DFT results

Within DFT (r2SCAN), CaSe3 (Pc) is found to have a cell volume V (Z = 2) of 209.8 Å³.
Within AM05, Zn₄Se₃O (No. 215) is found to have a cell volume V of 154.5 Å³ and a number of atoms in the cell of 8.
ZrTaC₂ (No. 123) was studied in DFT (r2SCAN), where its cell volume V (Z = 1) equals 47.88 Å³.
Within r2SCAN+rVV10, Li₂BeC (No. 194) is found to have a cell volume V (Z = 2) of 66.00 Å³ and a volume per atom of 8.250 Å³.
Within DFT (PBEsol), α-GeTe (R3m) is found to have a cell volume V (hexagonal axes) of 157.4 Å³ and a number of formula units Z of 3.
Within r2SCAN+rVV10, CsAsS (No. 12) is found to have a cell volume V of 389.0 Å³ and a number of atoms in the cell of 12.
Ti2PtPdIn2 (P-6m2) was studied in vdW-DF, where its cell volume V equals 111.7 Å³ and its number of atoms in the cell equals 6.
GaAlBAs₃ (No. 6) was studied in DFT (r2SCAN), where its cell volume V equals 234.5 Å³, its number of atoms in the cell equals 12 and its volume per atom equals 19.54 Å³.
CaB₄ (No. 127) was studied in DFT (r2SCAN), where its cell volume V equals 208.8 Å³ and its number of atoms in the cell equals 20.
GePb₅C₅Sn (No. 25) was studied in SevenNet-l3i5 (machine-learned potential), where its cell volume V (Z = 1) equals 245.3 Å³.
ThGa₂ (No. 129) was studied in DFT (PBE), where its cell volume V (6 atoms) equals 136.4 Å³.
Within DFT (r2SCAN), Cd₃In₂GaBi₃S₃ (No. 8) is found to have a cell volume V of 738.1 Å³ and a number of formula units Z of 2.
Within DFT (r2SCAN), NaSr₂GdO₄ (No. 65) is found to have a cell volume V of 256.3 Å³ and a number of atoms in the cell of 16.
Within MACE-MPA-0 (machine-learned potential), Ru₂Ge₃ (No. 139) is found to have a cell volume V (10 atoms) of 146.0 Å³ and a volume per atom of 14.60 Å³.
Within PET-OMat-S+D3(BJ) (machine-learned potential), Sc₄InGaN₆ (No. 12) is found to have a cell volume V of 269.1 Å³ and a number of atoms in the cell of 24.
Within DFT (PBEsol), Mn (P6/mmm) is found to have a cell volume V of 31.15 Å³, a number of atoms in the cell of 3 and a volume per atom of 10.38 Å³.
Within MACE-MPA-0 (machine-learned potential), Pb₃Be₂S₅ (No. 139) (remark: doubtful: it relaxed to a cell whose proportions differ from the given one's by over 8%) is found to have a cell volume V of 492.3 Å³ and a number of formula units Z of 2.
Within DFT (PBEsol), L12 Pt3Sn (Pm-3m) is found to have a cell volume V of 64.09 Å³ and a number of atoms in the cell of 4.
CaZn2GeSi (I-4m2) was studied in r2SCAN+SOC, where its cell volume V equals 186.3 Å³ and its number of atoms in the cell equals 10.
Within r2SCAN+rVV10, WMoTe₄ (No. 160) is found to have a cell volume V (hexagonal axes, 18 atoms) of 465.6 Å³.
Within r2SCAN+U, Ac2Mg2O5 (Ima2) is found to have a cell volume V (Z = 4) of 523.1 Å³.
Within optPBE-vdW, Ti₃S₃Se₂Te (No. 156) is found to have a cell volume V of 201.8 Å³, a number of formula units Z of 1 and a volume per atom of 22.42 Å³.
Within DFT (PBEsol), Ta₆VSiC₄ (No. 187) is found to have a cell volume V of 154.1 Å³ and a number of formula units Z of 1.
Mg₂ZnO₃ (No. 12) was studied in rigid-ion Morse (force field), where its cell volume V (24 atoms) equals 224.8 Å³.
Within DFT (r2SCAN), MnFeCo₃Ni₂Pd (No. 12) is found to have a cell volume V (Z = 4) of 381.1 Å³.
Within PET-OMat-S (machine-learned potential), LaIrSiP (No. 129) is found to have a cell volume V (8 atoms) of 160.4 Å³.
Fr₃Rb₂AgSbP (No. 160) was studied in DFT (r2SCAN), where its cell volume V (hexagonal axes) equals 1002 Å³, its number of atoms in the cell equals 24 and its volume per atom equals 41.76 Å³.
Within PET-OMat-S (machine-learned potential), Cr₃Co (No. 63) is found to have a cell volume V (16 atoms) of 183.2 Å³.
Within hybrid DFT (HSE06), LaNb₃O₉ (No. 11) is found to have a cell volume V (Z = 2) of 383.5 Å³.
YScIn₂N₄ (No. 111) was studied in TM, where its cell volume V (Z = 1) equals 127.6 Å³ and its volume per atom equals 15.95 Å³.
Ta₅Fe₆GeSb₄ (No. 160) was studied in DFT (r2SCAN), where its cell volume V (hexagonal axes) equals 776.2 Å³ and its number of atoms in the cell equals 48.
Within DFT (PBEsol), zinc-blende CdTe (F-43m) is found to have a cell volume V (8 atoms) of 273.7 Å³.